La2 O6 Rb1 Ta1 (space group P-31m, #162) was studied in hybrid DFT (HSE06), where its net moment m per formula unit equals 0.00 Bohr magnetons.
bismuth arsenate (space group I4₁/a, #88) was studied in DFT-PBE, where its net moment m per formula unit equals 0.00 Bohr magnetons.
Cu1 F5 Y1 (space group C2/c, #15) was studied in r2SCAN+U, where its net moment m per formula unit equals 0.00 Bohr magnetons.
Within DFT (r2SCAN), Sc3TaN4 (space group P63/mmc) is found to have a net moment m per formula unit of 0.00 Bohr magnetons.
orthorhombic sodium perchlorate (space group Cmcm, #63) was studied in DFT-PBE, where its net moment m per formula unit equals 0.00 Bohr magnetons.
Within DFT (r2SCAN), NaLa3SiSe3 (space group I4132) is found to have a net moment m per formula unit of 0.00 Bohr magnetons.
Within r2SCAN+rVV10, Be4 Ca1 O7 Sn1 (space group P6₃mc, #186) is found to have a net moment m per formula unit of 0.00 Bohr magnetons.
Within DFT (r2SCAN), La2 Ni1 Sn6 (space group Amm2, #38) is found to have a net moment m per formula unit of 0.00 Bohr magnetons.
Li2BaSiO4 (space group P63cm) was studied in DFT (r2SCAN), where its net moment m per formula unit equals 0.00 Bohr magnetons.
Cd2 Mn1 Nb1 O6 (space group C2, #5) was studied in DFT (r2SCAN) (remark: not the ground state), where its net moment m per formula unit equals 4.0 Bohr magnetons.
Cs1 Gd1 S1 Se1 (space group P2/m, #10) was studied in r2SCAN0 (remark: another spin order may be lower), where its net moment m per formula unit equals 7.0 Bohr magnetons.
Within r2SCAN+U, Mo1 Nb3 O8 (space group Cm, #8) is found to have a net moment m per formula unit of 0.00 Bohr magnetons.
Within DFT (LDA), Co1 Rh1 (space group C2/m, #12) (remark: another spin order may be lower) is found to have a net moment m per formula unit of 1.92 Bohr magnetons.
Co3 La1 Pd2 (space group Cmmm, #65) was studied in r2SCAN+SOC (remark: another spin order may be lower), where its net moment m per formula unit equals 5.04 Bohr magnetons.
Ruddlesden-Popper Sr3Fe2O6 (space group I4/mmm) was studied in hybrid DFT (HSE06), where its net moment m per formula unit equals 0.00 Bohr magnetons.
As4 Ga2 Si1 Zn1 (space group I-42m, #121) was studied in hybrid DFT (HSE06), where its net moment m per formula unit equals 0.00 Bohr magnetons.
Within DFT (r2SCAN), Be7 N6 Si1 (space group Pmm2, #25) is found to have a net moment m per formula unit of 0.00 Bohr magnetons.
Within DFT (r2SCAN), Ba1 Ge3 Ir1 (space group I4mm, #107) is found to have a net moment m per formula unit of 0.00 Bohr magnetons.
Within r2SCAN+rVV10, I5 La1 Sn1 (space group Cmcm, #63) is found to have a net moment m per formula unit of 0.00 Bohr magnetons.
Cu2PdGeO5 (space group Cmc21) was studied in DFT (r2SCAN) (remark: the magnetic order is undecided), where its net moment m per formula unit equals 0.51 Bohr magnetons.
MgIn2S4 (space group Imma) was studied in DFT (r2SCAN), where its net moment m per formula unit equals 0.00 Bohr magnetons.
S1 Sb2 Se2 (space group R-3m, #166) was studied in HSE06+D3, where its net moment m per formula unit equals 0.00 Bohr magnetons.
Ce1 Pt5 (space group P6/mmm, #191) was studied in DFT (r2SCAN), where its net moment m per formula unit equals 0.00 Bohr magnetons.
Co4 Hf5 Zr1 (space group P4/mmm, #123) was studied in DFT-PBEsol (remark: another spin order may be lower), where its net moment m per formula unit equals 1.42 Bohr magnetons.
Within AM05+U+SOC, Ca1 Mn1 O8 S2 (space group C2/m, #12) (remark: other calculations of this phase find no net moment) is found to have a net moment m per formula unit of 5.00 Bohr magnetons.
copper(I) hexafluoroarsenate (space group R-3, #148) was studied in DFT (r2SCAN), where its net moment m per formula unit equals 0.00 Bohr magnetons.
Ca1 Fe2 O6 Pb1 (space group P4/mmm, #123) was studied in DFT-PBEsol (remark: another spin order may be lower), where its net moment m per formula unit equals 7.19 Bohr magnetons.
Ag1 F2 Na1 (space group R-3m, #166) was studied in r2SCAN+rVV10, where its net moment m per formula unit equals 0.00 Bohr magnetons.
Within r2SCAN+D3, 9R-barium ruthenate (space group R-3m, #166) is found to have a net moment m per formula unit of 0.67 Bohr magnetons.
Within DFT (r2SCAN), Ga2 Ni1 Rh4 Sc1 (space group P4/mmm, #123) is found to have a net moment m per formula unit of 0.00 Bohr magnetons.
Within r2SCAN+rVV10, As2 S2 Te1 (space group C2, #5) is found to have a net moment m per formula unit of 0.00 Bohr magnetons.
Co1 In5 Y1 (space group P4/mmm, #123) was studied in DFT-PBE, where its net moment m per formula unit equals 0.00 Bohr magnetons.